Simulation summary

Compound  Space group  Functional  Result
ZnIn2SnSb4  I-42m  r²SCAN+rVV10  root-mean-square displacement of Zn along one axis at 298 K 0.131 Å; root-mean-square displacement of In along one axis at 298 K 0.124 Å; root-mean-square displacement of Sn along one axis at 298 K 0.114 Å; root-mean-square displacement of Sb along one axis at 298 K 0.113 Å
SrBiO2Br  Cmcm  DFT (r2SCAN)  root-mean-square displacement of Sr along one axis at 298 K 0.100 Å; root-mean-square displacement of Bi along one axis at 298 K 0.090 Å; root-mean-square displacement of O along one axis at 298 K 0.102 Å; root-mean-square displacement of Br along one axis at 298 K 0.134 Å
manganese tellurite (MnTeO3)  Pnma  r²SCAN+U  root-mean-square displacement of Mn along one axis at 298 K 0.092 Å; root-mean-square displacement of Te along one axis at 298 K 0.076 Å; root-mean-square displacement of O along one axis at 298 K 0.094 Å
Na2CuF4  P21/c  DFT (r2SCAN)  root-mean-square displacement of Na along one axis at 298 K 0.118 Å; root-mean-square displacement of Cu along one axis at 298 K 0.094 Å; root-mean-square displacement of F along one axis at 298 K 0.113 Å
Ba2UO2(PO4)2  P-1  DFT (r2SCAN)  root-mean-square displacement of Ba along one axis at 298 K 0.106 Å; root-mean-square displacement of U along one axis at 298 K 0.087 Å; root-mean-square displacement of P along one axis at 298 K 0.090 Å; root-mean-square displacement of O along one axis at 298 K 0.119 Å
MgMnSnO4  Imma  r²SCAN+U  root-mean-square displacement of Mg along one axis at 298 K 0.075 Å; root-mean-square displacement of Mn along one axis at 298 K 0.080 Å; root-mean-square displacement of Sn along one axis at 298 K 0.061 Å; root-mean-square displacement of O along one axis at 298 K 0.075 Å
PtP2O6F2  P-3  r²SCAN+rVV10  root-mean-square displacement of Pt along one axis at 298 K 0.071 Å; root-mean-square displacement of P along one axis at 298 K 0.077 Å; root-mean-square displacement of O along one axis at 298 K 0.100 Å; root-mean-square displacement of F along one axis at 298 K 0.115 Å
scandium aluminate (ScAlO3)  P2_1/m  DFT (r2SCAN)  root-mean-square displacement of Sc along one axis at 298 K 0.062 Å; root-mean-square displacement of Al along one axis at 298 K 0.061 Å; root-mean-square displacement of O along one axis at 298 K 0.072 Å